Simulation summary

C10H8Cl2I2N2Pt (C2/c) was studied in HSE06, where its calculated band gap equals 3.6 eV.
Li1 Mn1 O12 P3 V1 (P-1) was studied in r²SCAN+U, where its O 2p PDOS per atom integrated over occupied states equals 5.0 and its normalized first moment of the occupied O 2p projected density of states about the VBM equals -3.54 eV.